formula  symmetry  functional  result
Ca2 Ga4 In1 Pt3  P-4m2  r2SCAN meta-GGA  interband ε2 (3 eV) 6.8; interband ε2 (5 eV) 6.3
Al1 Pr1 Pt1  Pnma  r2SCAN meta-GGA  interband ε2 (3 eV) 9.1; interband ε2 (5 eV) 8.8
Ga2 Pd1 Pt2 Y1  P-3m1  r2SCAN meta-GGA  interband ε2 (0.5 eV) 68; interband ε2 (0.75 eV) 55; interband ε2 (1 eV) 37; interband ε2 (1.25 eV) 19; interband ε2 (1.5 eV) 13; interband ε2 (2 eV) 12
Ni1 Rh5 Zr2  Pbam  r2SCAN meta-GGA  interband ε2 (3 eV) 24; interband ε2 (5 eV) 10
Cu1 Gd2 Ir2  Immm  r2SCAN meta-GGA  interband ε2 (0.5 eV) 54; interband ε2 (0.75 eV) 40; interband ε2 (1 eV) 34; interband ε2 (1.25 eV) 21; interband ε2 (1.5 eV) 19; interband ε2 (2 eV) 17
EuIrAl4Si2  P4/mmm  r2SCAN meta-GGA  interband ε2 (0.5 eV) 49; interband ε2 (0.75 eV) 30; interband ε2 (1 eV) 25; interband ε2 (1.25 eV) 23; interband ε2 (1.5 eV) 25; interband ε2 (2 eV) 18
B7 Tb3 W1  Cmcm  r2SCAN meta-GGA  interband ε2 (3 eV) 11; interband ε2 (5 eV) 9.5
Mg2Pd9Sn  I4mm  r2SCAN meta-GGA  interband ε2 (3 eV) 11; interband ε2 (5 eV) 5.4
InZrTe2  P-3m1  r2SCAN+rVV10  interband ε2 (3 eV) 9.0; interband ε2 (5 eV) 9.8
Au2 Y1 Zn1  Fm-3m  r2SCAN meta-GGA  interband ε2 (0.5 eV) 81; interband ε2 (0.75 eV) 46; interband ε2 (1 eV) 32; interband ε2 (1.25 eV) 20; interband ε2 (1.5 eV) 11; interband ε2 (2 eV) 7.0
Cu1 Fe1 Zr2  P4/mmm  r2SCAN meta-GGA  interband ε2 (3 eV) 14; interband ε2 (5 eV) 9.5
Al2 Ga1 Yb1 Zn1  I4mm  r2SCAN meta-GGA  interband ε2 (0.5 eV) 76; interband ε2 (0.75 eV) 52; interband ε2 (1 eV) 31; interband ε2 (1.25 eV) 33; interband ε2 (1.5 eV) 17; interband ε2 (2 eV) 23
H1 K1 Po1  Pm  r2SCAN+rVV10  interband ε2 (0.5 eV) 0.00; interband ε2 (0.75 eV) 0.01; interband ε2 (1 eV) 0.11; interband ε2 (1.25 eV) 0.13; interband ε2 (1.5 eV) 0.10; interband ε2 (2 eV) 0.05
Au3 In1 Sr4  Pmm2  r2SCAN meta-GGA  interband ε2 (3 eV) 5.5; interband ε2 (5 eV) 4.2
Si6 Ta1 W2  C222  r2SCAN meta-GGA  interband ε2 (0.5 eV) 19; interband ε2 (0.75 eV) 16; interband ε2 (1 eV) 10; interband ε2 (1.25 eV) 5.9; interband ε2 (1.5 eV) 12; interband ε2 (2 eV) 21
ZrPd8Al2  C2/m  r2SCAN meta-GGA  interband ε2 (0.5 eV) 91; interband ε2 (0.75 eV) 52; interband ε2 (1 eV) 37; interband ε2 (1.25 eV) 27; interband ε2 (1.5 eV) 22; interband ε2 (2 eV) 21
ZrN  P63/mmc  r2SCAN meta-GGA  interband ε2 (3 eV) 5.9; interband ε2 (5 eV) 7.2
Ba1 Cu9 Ge4  I4/mcm  r2SCAN meta-GGA  interband ε2 (3 eV) 12; interband ε2 (5 eV) 7.3
Rh1 Zr5  P4/mmm  r2SCAN meta-GGA  interband ε2 (3 eV) 14; interband ε2 (5 eV) 9.0
Ni2 Te2 Y5  Cmcm  r2SCAN+rVV10  interband ε2 (3 eV) 9.1; interband ε2 (5 eV) 7.8
La1 Mg3 Pt1 Rh2 Y2  Amm2  r2SCAN meta-GGA  interband ε2 (3 eV) 12; interband ε2 (5 eV) 5.7
Hg2SnGeAs4  I-4  r2SCAN+rVV10  interband ε2 (0.5 eV) 5.1; interband ε2 (0.75 eV) 5.6; interband ε2 (1 eV) 7.4; interband ε2 (1.25 eV) 14; interband ε2 (1.5 eV) 20; interband ε2 (2 eV) 13
Ti3Ga  I4/mmm  r2SCAN meta-GGA  interband ε2 (0.5 eV) 56; interband ε2 (0.75 eV) 47; interband ε2 (1 eV) 40; interband ε2 (1.25 eV) 33; interband ε2 (1.5 eV) 26; interband ε2 (2 eV) 26
C6 Ti1 V5  C2/m  r2SCAN meta-GGA  interband ε2 (0.5 eV) 38; interband ε2 (0.75 eV) 16; interband ε2 (1 eV) 12; interband ε2 (1.25 eV) 14; interband ε2 (1.5 eV) 18; interband ε2 (2 eV) 19
Y3ScP4  Cmmm  r2SCAN meta-GGA  interband ε2 (0.5 eV) 0.86; interband ε2 (0.75 eV) 0.61; interband ε2 (1 eV) 7.0; interband ε2 (1.25 eV) 11; interband ε2 (1.5 eV) 13; interband ε2 (2 eV) 11
Hf3 S1  Cmcm  r2SCAN meta-GGA  interband ε2 (0.5 eV) 53; interband ε2 (0.75 eV) 36; interband ε2 (1 eV) 31; interband ε2 (1.25 eV) 29; interband ε2 (1.5 eV) 23; interband ε2 (2 eV) 24
Mn1 Ni4 Pt1  F-43m  r2SCAN meta-GGA  interband ε2 (0.5 eV) 85; interband ε2 (0.75 eV) 42; interband ε2 (1 eV) 35; interband ε2 (1.25 eV) 33; interband ε2 (1.5 eV) 33; interband ε2 (2 eV) 27
Ca3 Ir3 Zn1  Cmcm  r2SCAN meta-GGA  interband ε2 (0.5 eV) 48; interband ε2 (0.75 eV) 26; interband ε2 (1 eV) 19; interband ε2 (1.25 eV) 18; interband ε2 (1.5 eV) 17; interband ε2 (2 eV) 17
La1 Pd2 Sb1 Sn1  P4/nmm  r2SCAN meta-GGA  interband ε2 (0.5 eV) 51; interband ε2 (0.75 eV) 40; interband ε2 (1 eV) 28; interband ε2 (1.25 eV) 20; interband ε2 (1.5 eV) 13; interband ε2 (2 eV) 16
Au6 Cu1 In1  P4/mmm  r2SCAN meta-GGA  interband ε2 (3 eV) 10; interband ε2 (5 eV) 5.0
Au3 Mg2 Sc1  P-3m1  r2SCAN meta-GGA  interband ε2 (3 eV) 8.0; interband ε2 (5 eV) 4.7
Sr3In2Sn2  C2/m  r2SCAN meta-GGA  interband ε2 (0.5 eV) 11; interband ε2 (0.75 eV) 13; interband ε2 (1 eV) 12; interband ε2 (1.25 eV) 13; interband ε2 (1.5 eV) 18; interband ε2 (2 eV) 16